At the r²SCAN+rVV10 level, a rhombohedral RbLaS2(10-14)/rhombohedral Al2O3(0001) junction shows a work of separation of 1.31 J/m², a shortest distance across of 2.21 Å and an interface dipole of 0.777 eV.
At the r²SCAN+rVV10 level, a hexagonal MoSe2(0001)/cubic Cu3TaSe4(110) junction shows a work of separation of 0.36 J/m², a shortest distance across of 2.36 Å and an interface dipole of -0.41 eV.